crystal; space group; system; functional; result
triclinic ordered NiGe0.125Si0.875; P-1; -; r²SCAN; formation energy from the elements -0.44 eV per atom
tetragonal Ba2SrFe2O6; I4/mmm; 600 K; r2SCAN+U; "100 × F_cubic/F_harmonic at classical thermal displacements 24; percentage contribution of four-phonon processes to the scattering of heat-carrying phonons 9; percentage contribution of tunneling to thermal conductivity 16"